{"compound": "VFePd6", "space_group": "P4/mmm", "method": "r2SCAN + SOC", "magnetic polarization J (spin only) [T]": 0.60}
{"compound": "MoMnCo₂", "space_group": "P4/mmm, No. 123", "method": "r2SCAN + SOC", "magnetic polarization J (spin only) [T]": 1.56}